Simulation summary

| compound | symmetry | method | magnetic moment [μB/formula unit] |
|---|---|---|---|
| Na$_{4}$P$_{2}$Se$_{6}$ | Cmce | DFT-r2SCAN | 0.00 |
| vanadium oxide (V$_{9}$O$_{17}$) | P$\bar{1}$ | r²SCAN+U | 11.00 |
| Au$_{2}$SbSe$_{3}$ | C2/m | r²SCAN+rVV10 | 0.00 |
| titanium aluminum carbide (Ti$_{6}$Al$_{2}$C) | Fm$\bar{3}$m | DFT-HSE06 | 2.36 |
| ZnBe3O4 | Pmn21 | DFT-r2SCAN | 0.00 |
| bismuth nickel technetium oxide (Bi$_{2}$NiTcO$_{6}$) | P2$_{1}$/c | r²SCAN+U | 1.0 |
| CLiSi | P$\bar{3}$m1 | DFT-HSE06 | 0.00 |
| silver chromium fluoride (AgCr$_{2}$F$_{7}$) | C2/c | DFT-r2SCAN | 0.00 |